BaSr4In2 [R-3m] was studied in r2SCAN, where its plasmonic FOM (−Re ε/Im ε) at 633 nm equals 0.14, its solar-weighted absorptance of an optically thick sample equals 51 %, its visible light transmission (VLT) through a 10 nm film equals 38 %, its spectral width of the indefinite-permittivity range equals 0.00 eV and its average interband contribution to Im(ε) in the 800–2500 nm range equals 24.